orthorhombic CaCuLaPt (Amm2) was studied in r²SCAN, where its E_hull equals 18 meV/atom, its cohesive energy equals 4.58 eV atom⁻¹, its Fermi-level density of states equals 0.69 per eV per atom, its bare Sommerfeld coefficient equals 6.48 mJ/(mol K²), its crystallographic density Dx equals 7.49 g/cm³ and its formation energy with SOC equals -0.669 eV atom⁻¹. orthorhombic Ag5Sn2Sr (Immm) was studied in r²SCAN, where its E_hull equals 86 meV/atom, its cohesive energy equals 2.99 eV atom⁻¹, its Fermi-level density of states equals 0.38 per eV per atom, its bare Sommerfeld coefficient equals 7.12 mJ/(mol K²), its crystallographic density Dx equals 7.81 g/cm³ and its formation energy with SOC equals -0.152 eV atom⁻¹. L10 FeNi (P4/mmm) was studied in r²SCAN, where its specific heat capacity at 300 K equals 0.418 J/g·K and its electronic heat capacity equals 0.8 J/(mol K). Within r²SCAN, tetragonal Rh2ScSn (I4/mmm) is found to have an E_hull of 0.0 meV/atom, a cohesive energy of 5.48 eV atom⁻¹, a Fermi-level density of states of 0.30 per eV per atom, a bare Sommerfeld coefficient of 2.80 mJ/(mol K²), a crystallographic density Dx of 9.37 g/cm³ and a formation energy with SOC of -0.937 eV atom⁻¹. orthorhombic NbNi2Zn2 (Cmmm) was studied in r²SCAN, where its E_hull equals 117 meV/atom, its cohesive energy equals 3.87 eV atom⁻¹, its Fermi-level density of states equals 0.55 per eV per atom, its bare Sommerfeld coefficient equals 6.55 mJ/(mol K²) and its crystallographic density Dx equals 8.34 g/cm³. orthorhombic Pt5Sb2 (Cmcm) was studied in r²SCAN, where its E_hull equals 0.0 meV/atom, its cohesive energy equals 5.09 eV atom⁻¹, its Fermi-level density of states equals 0.54 per eV per atom, its bare Sommerfeld coefficient equals 8.96 mJ/(mol K²), its crystallographic density Dx equals 15.98 g/cm³ and its formation energy with SOC equals -0.262 eV atom⁻¹. pyrite-type MgSe2 was studied in r²SCAN, where its mean linear thermal expansivity at 300 K equals 12.57 ppm/K, its mean Gruneisen parameter ⟨γ⟩ (300 K) equals 1.218, its CP(T = 300 K) equals 71.07 J/(mol K) and its entropy at 298.15 K equals 99.69 J/(mol K). HgCd3Te4 (P-43m) was studied in r2SCAN+rVV10, where its Cv (T = 50 K) equals 110.4 J/(mol K), its Cv (T = 100 K) equals 165.6 J/(mol K), its Cv (T = 200 K) equals 189.6 J/(mol K), its Cv (T = 298 K) equals 195.2 J/(mol K), its Cv (T = 600 K) equals 198.4 J/(mol K) and its Cv (T = 1000 K) equals 199.2 J/(mol K). Within r²SCAN, orthorhombic Hf4PdZn (Cmmm) is found to have an E_hull of 0.0 meV/atom, a cohesive energy of 5.53 eV atom⁻¹, a Fermi-level density of states of 0.38 per eV per atom, a bare Sommerfeld coefficient of 5.40 mJ/(mol K²), a crystallographic density Dx of 12.61 g/cm³ and a formation energy with SOC of -0.366 eV atom⁻¹. orthorhombic CaP2SrZn (Cmc2_1) was studied in r²SCAN, where its Cv (T = 50 K) equals 31.0 J/(mol K), its Cv (T = 100 K) equals 73.0 J/(mol K), its Cv (T = 200 K) equals 106.5 J/(mol K), its Cv (T = 298 K) equals 116.0 J/(mol K), its Cv (T = 600 K) equals 122.5 J/(mol K) and its Cv (T = 1000 K) equals 124.0 J/(mol K). tetragonal AlNiPt (I4mm) was studied in r²SCAN, where its E_hull equals 112 meV/atom, its cohesive energy equals 5.29 eV atom⁻¹, its Fermi-level density of states equals 0.42 per eV per atom, its bare Sommerfeld coefficient equals 2.94 mJ/(mol K²), its crystallographic density Dx equals 12.05 g/cm³ and its formation energy with SOC equals -0.637 eV atom⁻¹. Within r2SCAN+U, NiV3O8 (P1) is found to have a Cv (T = 50 K) of 22 J/(mol K), a Cv (T = 100 K) of 78 J/(mol K), a Cv (T = 200 K) of 169 J/(mol K), a Cv (T = 298 K) of 218 J/(mol K), a Cv (T = 600 K) of 272 J/(mol K) and a Cv (T = 1000 K) of 289 J/(mol K). Within PET-OMAD-S (machine-learned potential), monoclinic Al3GaN4 (Cm) is found to have a wavenumber of the lowest-lying optical phonon at the Brillouin zone centre (negative if imaginary) of 174.7 cm^-1, a mean linear thermal expansivity at 300 K of 3.129 ppm/K, a mean Gruneisen parameter ⟨γ⟩ (300 K) of 0.721, a CP(T = 300 K) of 128.72 J/(mol K) and an entropy at 298.15 K of 97.68 J/(mol K). tetragonal GaIr5Ti4 (P4/mmm) was studied in r²SCAN, where its E_hull equals 53 meV/atom, its cohesive energy equals 6.59 eV atom⁻¹, its Fermi-level density of states equals 0.72 per eV per atom, its bare Sommerfeld coefficient equals 17.1 mJ/(mol K²), its crystallographic density Dx equals 13.84 g/cm³ and its formation energy with SOC equals -0.858 eV atom⁻¹. orthorhombic B2RuW2 (Pnnm) was studied in r²SCAN, where its E_hull equals 0.0 meV/atom, its cohesive energy equals 7.24 eV atom⁻¹, its Fermi-level density of states equals 0.58 per eV per atom, its bare Sommerfeld coefficient equals 6.85 mJ/(mol K²), its crystallographic density Dx equals 14.71 g/cm³ and its formation energy with SOC equals -0.305 eV atom⁻¹. Within r²SCAN, orthorhombic CuRhS4Sn (Imma) is found to have a Cv (T = 50 K) of 32.9 J/(mol K), a Cv (T = 100 K) of 81.9 J/(mol K), a Cv (T = 200 K) of 137.2 J/(mol K), a Cv (T = 298 K) of 155.4 J/(mol K), a Cv (T = 600 K) of 169.4 J/(mol K) and a Cv (T = 1000 K) of 172.9 J/(mol K). CaMg3Zn (P21/m) was studied in r²SCAN, where its E_hull equals 17 meV/atom, its cohesive energy equals 1.86 eV atom⁻¹, its Fermi-level density of states equals 0.46 per eV per atom, its bare Sommerfeld coefficient equals 5.45 mJ/(mol K²) and its crystallographic density Dx equals 2.44 g/cm³. Within r2SCAN, harmonic, at constant volume, tetragonal Al4LaNb2 (I4/mmm) is found to have a CV(298 K) from r2SCAN harmonic phonons of 159.6 J/(mol K). amorphous Al38K25Ca21Si16 oxide was studied in r2SCAN+rVV10 (remark: a learned potential made the glass), where its vibrational entropy (300 K) equals 2.30 k_B per atom and its zero-point vibrational energy equals 78.0 meV/atom. Within r²SCAN, tetragonal Mn3NiPt4 (I4/mmm) is found to have an E_hull of 0.0 meV/atom, a cohesive energy of 5.25 eV atom⁻¹, a Fermi-level density of states of 0.40 per eV per atom, a bare Sommerfeld coefficient of 7.52 mJ/(mol K²), a crystallographic density Dx of 14.61 g/cm³ and a formation energy with SOC of -0.593 eV atom⁻¹. Within r²SCAN, tetragonal lanthanum fluorosulfide (LaSF) (P4/nmm) is found to have a Cv (T = 50 K) of 15.3 J/(mol K), a Cv (T = 100 K) of 40.5 J/(mol K), a Cv (T = 200 K) of 62.4 J/(mol K), a Cv (T = 298 K) of 68.7 J/(mol K), a Cv (T = 600 K) of 73.2 J/(mol K) and a Cv (T = 1000 K) of 74.4 J/(mol K). HfZrTiNi3PdAs4 (Pm) was studied in r²SCAN, where its E_hull equals 29 meV/atom, its cohesive energy equals 5.01 eV atom⁻¹, its Fermi-level density of states equals 0.15 per eV per atom, its bare Sommerfeld coefficient equals 3.7 mJ/(mol K²), its crystallographic density Dx equals 8.54 g/cm³ and its formation energy with SOC equals -0.804 eV atom⁻¹. Within PBEsol+DMFT, NbW7 (P4/mmm) (at 16 GPa) is found to have an electronic specific heat coefficient of 6.728 mJ/(mol K²). Within r²SCAN, trigonal Au2BaIn2Sr (P-3m1) is found to have an E_hull of 56 meV/atom, a cohesive energy of 3.26 eV atom⁻¹, a Fermi-level density of states of 0.81 per eV per atom, a bare Sommerfeld coefficient of 11.46 mJ/(mol K²), a crystallographic density Dx of 8.04 g/cm³ and a formation energy with SOC of -0.696 eV atom⁻¹. orthorhombic AlSnV4 (Cmmm) was studied in r²SCAN, where its cohesive energy equals 4.45 eV atom⁻¹, its Fermi-level density of states equals 0.82 per eV per atom, its bare Sommerfeld coefficient equals 11.58 mJ/(mol K²), its crystallographic density Dx equals 6.32 g/cm³ and its formation energy with SOC equals -0.198 eV atom⁻¹. Within r²SCAN, orthorhombic CuF7KZr (Cmcm) is found to have a Cv (T = 50 K) of 49 J/(mol K), a Cv (T = 100 K) of 111 J/(mol K), a Cv (T = 200 K) of 182 J/(mol K), a Cv (T = 298 K) of 212 J/(mol K), a Cv (T = 600 K) of 239 J/(mol K) and a Cv (T = 1000 K) of 245 J/(mol K). monoclinic CoLaY3 (C2/m) was studied in r²SCAN, where its E_hull equals 14 meV/atom, its cohesive energy equals 4.24 eV atom⁻¹, its Fermi-level density of states equals 0.82 per eV per atom, its bare Sommerfeld coefficient equals 9.65 mJ/(mol K²) and its crystallographic density Dx equals 5.20 g/cm³. Within r2SCAN+rVV10, monoclinic Ag2S2SeTe (Cc) is found to have a Cv (T = 50 K) of 68.4 J/(mol K), a Cv (T = 100 K) of 106.8 J/(mol K), a Cv (T = 200 K) of 134.4 J/(mol K), a Cv (T = 298 K) of 142.2 J/(mol K), a Cv (T = 600 K) of 147.6 J/(mol K) and a Cv (T = 1000 K) of 148.8 J/(mol K). Within r²SCAN, AgBi2F11 (Ibam) is found to have an E_hull of 49 meV/atom, a cohesive energy of 3.10 eV atom⁻¹, a Fermi-level density of states of 0.13 per eV per atom, a bare Sommerfeld coefficient of 4.2 mJ/(mol K²), a crystallographic density Dx of 5.56 g/cm³ and a formation energy with SOC of -1.798 eV atom⁻¹. Within r²SCAN, YbCu4Cd (F-43m) is found to have an E_hull of 0.0 meV/atom, a cohesive energy of 3.32 eV atom⁻¹, a Fermi-level density of states of 0.72 per eV per atom, a bare Sommerfeld coefficient of 10.20 mJ/(mol K²), a crystallographic density Dx of 9.89 g/cm³ and a formation energy with SOC of -0.223 eV atom⁻¹. monoclinic AuNb2Zn (P2_1/m) was studied in r²SCAN, where its E_hull equals 108 meV/atom, its cohesive energy equals 4.54 eV atom⁻¹, its Fermi-level density of states equals 0.82 per eV per atom, its bare Sommerfeld coefficient equals 7.68 mJ/(mol K²), its crystallographic density Dx equals 11.13 g/cm³ and its formation energy with SOC equals -0.120 eV atom⁻¹. Within r²SCAN, orthorhombic AsAu5 (Amm2) is found to have an E_hull of 147 meV/atom, a cohesive energy of 3.20 eV atom⁻¹, a Fermi-level density of states of 0.25 per eV per atom, a bare Sommerfeld coefficient of 3.60 mJ/(mol K²), a crystallographic density Dx of 16.44 g/cm³ and a formation energy with SOC of 0.140 eV atom⁻¹.